r²SCAN predicts that LiIrGe2O6 in R3 has a cell volume V (hexagonal axes, Z = 3) of 288.3 Å³ and a volume per atom of 9.608 Å³.

r²SCAN gives cubic HfIrPdZn in F-43m a cell volume V of 252.0 Å³ and a number of formula units Z of 4.

N12 gives orthorhombic cadmium metastannate in Cmcm a cell volume V (20 atoms) of 239.9 Å³.

DFT-LDA predicts that tetragonal Ir2PdZn4 in I4/mmm has a cell volume V of 202.1 Å³ and a number of formula units Z of 2.

MACE-MPA-0 (machine-learned potential) predicts that monoclinic ordered Ba0.5Sr0.5Zr0.5Ti0.5O3 in Pm has a cell volume V of 139.4 Å³, a number of atoms in the cell of 10 and a volume per atom of 13.94 Å³.

SevenNet-l3i5 (machine-learned potential) predicts that monoclinic Cs2MgPbSeS3 in Cm has a cell volume V (Z = 2) of 537.1 Å³.

r²SCAN predicts that LiBa2RuO6 in Fm-3m has a cell volume V (40 atoms) of 524.0 Å³.

r²SCAN+D4 gives bismutocolumbite (bismuth niobate) a cell volume V (24 atoms) of 332.2 Å³ and a volume per atom of 13.84 Å³.

r²SCAN gives AlGa3Se4Te2 in Cm a cell volume V of 558.3 Å³ and a number of formula units Z of 2.

MS1 gives hexagonal ScZrIn in P63/mmc a cell volume V (Z = 2) of 135.6 Å³.

GGA-PBE predicts that hexagonal RhCo3Al10 in P63/mmc has a cell volume V of 401.0 Å³ and a number of atoms in the cell of 28.

rev-vdW-DF2 gives hexagonal boron nitride in P-6m2 a cell volume V (Z = 2) of 35.65 Å³ and a volume per atom of 8.912 Å³.

DFT-LDA predicts that rhombohedral Ru2CoNiAl4 in R-3m has a cell volume V (hexagonal axes, 24 atoms) of 289.5 Å³.

r²SCAN predicts that rhombohedral potassium hexafluoroarsenate in R-3m has a cell volume V (hexagonal axes) of 337.1 Å³ and a number of atoms in the cell of 24.

r²SCAN gives orthorhombic titanium monoboride in Pnma a cell volume V of 85.01 Å³ and a number of atoms in the cell of 8.

GGA-PBE predicts that LaTaO4 in Pmn21 has a cell volume V of 294.8 Å³ and a number of atoms in the cell of 12.

r²SCAN predicts that tetragonal Nb5As4 in I4/m has a cell volume V (18 atoms) of 340.2 Å³.

r²SCAN gives triclinic LiNbSi2O7·3H2O in P1 a cell volume V of 382.0 Å³ and a number of formula units Z of 2.

r²SCAN+U predicts that monoclinic Li2CuMn3O8 in C2/m has a cell volume V (Z = 2) of 276.6 Å³.

r²SCAN gives hexagonal CoNi2InSb in P-6m2 a cell volume V of 76.38 Å³ and a number of atoms in the cell of 5.

DFT-LDA predicts that La2TeSeS in P2/m has a cell volume V (10 atoms) of 319.2 Å³.

r²SCAN+U gives Ni2GeO4 in Fd-3m a cell volume V of 559.4 Å³ and a number of atoms in the cell of 56.

r²SCAN+rVV10 predicts that Na3SrAu in P4mm has a cell volume V (Z = 2) of 328.9 Å³ and a volume per atom of 32.89 Å³.

r²SCAN predicts that tetragonal Ca2MgPd4Ge3 in P-4m2 has a cell volume V (Z = 1) of 190.3 Å³.

PBE+U gives Fe3TeO6 in R-3 a cell volume V (hexagonal axes) of 724.2 Å³ and a number of atoms in the cell of 60.

GGA-PBEsol gives Mg2CdSe2S in Cmc21 a cell volume V of 614.1 Å³, a number of formula units Z of 4 and a volume per atom of 25.59 Å³.

LAK gives Cu2Sb in P4/nmm a cell volume V of 103.4 Å³ and a number of atoms in the cell of 6.

DFT-LDA predicts that Zn2InGa3O8 in R-3m has a cell volume V (hexagonal axes) of 449.6 Å³ and a number of formula units Z of 3.

r²SCAN gives BaBeSi2O6 in Cc a cell volume V (Z = 4) of 486.0 Å³.

r²SCAN+rVV10 gives orthorhombic barium disilicide in Pnma a cell volume V (Z = 8) of 694.6 Å³.

r²SCAN predicts that Ca7Gd2O10 in R-3m has a cell volume V (hexagonal axes, Z = 3) of 805.4 Å³.

GGA-PBEsol predicts that orthorhombic Pb3Se4 in Pbam (remark: doubtful: it relaxed to a cell whose proportions differ from the given one's by over 8%) has a cell volume V of 391.9 Å³ and a number of atoms in the cell of 14.